[r2SCAN+rVV10] LaCuP (space group P63/mmc): energy of formation = -1.14 eV/atom